Simulation summary

At the r²SCAN level, IrRh4Mo (space group Cmmm) shows a convex hull distance ΔE_hull of 7 meV/atom, a cohesive energy Ec of 5.96 eV atom⁻¹, an electronic DOS g(EF) of 0.77 per eV per atom, a band value of the electronic specific heat coefficient of 10.92 mJ/(mol K²), a density of 13.78 g cm⁻³ and a ΔEf with SOC of -0.206 eV atom⁻¹.
At the r²SCAN level, Ti2PdAl (space group Cmmm) shows a convex hull distance ΔE_hull of 47 meV/atom, a cohesive energy Ec of 4.77 eV atom⁻¹, an electronic DOS g(EF) of 0.63 per eV per atom, a band value of the electronic specific heat coefficient of 5.92 mJ/(mol K²) and a density of 6.01 g cm⁻³.
According to r²SCAN, AgSc2Si3 (space group Fmmm) has a convex hull distance ΔE_hull of 96 meV/atom, a cohesive energy Ec of 4.64 eV atom⁻¹, an electronic DOS g(EF) of 0.31 per eV per atom, a band value of the electronic specific heat coefficient of 4.32 mJ/(mol K²) and a density of 4.43 g cm⁻³.
At the r²SCAN level, MgPdPt (space group Pnma) shows a convex hull distance ΔE_hull of 57 meV/atom, a cohesive energy Ec of 4.43 eV atom⁻¹, an electronic DOS g(EF) of 0.35 per eV per atom, a band value of the electronic specific heat coefficient of 2.46 mJ/(mol K²), a density of 11.62 g cm⁻³ and a ΔEf with SOC of -0.576 eV atom⁻¹.
According to r²SCAN, Ta2Se3 (space group C2/m) has a convex hull distance ΔE_hull of 12 meV/atom, a cohesive energy Ec of 5.56 eV atom⁻¹, an electronic DOS g(EF) of 0.33 per eV per atom, a band value of the electronic specific heat coefficient of 3.85 mJ/(mol K²), a density of 9.66 g cm⁻³ and a ΔEf with SOC of -0.857 eV atom⁻¹. When Ta2Se3 (Mo2S3 type, P21/m) is measured, the density is 10.04 g/cm³ (X-ray density, X-ray diffraction).
At the r2SCAN+rVV10 level, BiP (space group C2/m) shows a convex hull distance ΔE_hull of 77 meV/atom, a cohesive energy Ec of 2.97 eV atom⁻¹, an electronic DOS g(EF) of 0.31 per eV per atom, a band value of the electronic specific heat coefficient of 1.48 mJ/(mol K²), a density of 7.10 g cm⁻³ and a ΔEf with SOC of 0.093 eV atom⁻¹.
At the r²SCAN level, Ag4Y3Ge4 (space group Immm) shows a convex hull distance ΔE_hull of 14 meV/atom, a cohesive energy Ec of 4.15 eV atom⁻¹, an electronic DOS g(EF) of 0.21 per eV per atom, a band value of the electronic specific heat coefficient of 5.5 mJ/(mol K²) and a density of 7.42 g cm⁻³.
According to r²SCAN, W2GaSi3 (space group P4mm) has a convex hull distance ΔE_hull of 64 meV/atom, a cohesive energy Ec of 5.65 eV atom⁻¹, an electronic DOS g(EF) of 0.30 per eV per atom, a band value of the electronic specific heat coefficient of 4.26 mJ/(mol K²), a density of 10.42 g cm⁻³ and a ΔEf with SOC of -0.171 eV atom⁻¹.
According to r²SCAN, MnHgIO6 (space group C2) has a convex hull distance ΔE_hull of 87 meV/atom, a cohesive energy Ec of 3.24 eV atom⁻¹, an electronic DOS g(EF) of 0.09 per eV per atom, a band value of the electronic specific heat coefficient of 1.98 mJ/(mol K²), a density of 6.94 g cm⁻³ and a ΔEf with SOC of -0.783 eV atom⁻¹.
At the r²SCAN level, Al8TiY3 (space group R3m) shows a convex hull distance ΔE_hull of 54 meV/atom, a cohesive energy Ec of 4.31 eV atom⁻¹, an electronic DOS g(EF) of 0.41 per eV per atom, a band value of the electronic specific heat coefficient of 11.5 mJ/(mol K²) and a density of 3.83 g cm⁻³.
At the r²SCAN level, CuRuLa2 (space group Amm2) shows a convex hull distance ΔE_hull of 64 meV/atom, a cohesive energy Ec of 4.71 eV atom⁻¹, an electronic DOS g(EF) of 0.67 per eV per atom, a band value of the electronic specific heat coefficient of 6.28 mJ/(mol K²) and a density of 7.72 g cm⁻³.
According to r²SCAN, ordered W0.375Mo0.625 (space group Amm2) has a convex hull distance ΔE_hull of 5 meV/atom, a cohesive energy Ec of 6.51 eV atom⁻¹, an electronic DOS g(EF) of 0.44 per eV per atom, a band value of the electronic specific heat coefficient of 1.04 mJ/(mol K²), a density of 13.6 g cm⁻³ and a ΔEf with SOC of 0.006 eV atom⁻¹.